- AgAs2O6 [C2/m]: DFT (r2SCAN) enthalpy of formation -1.04 eV per atom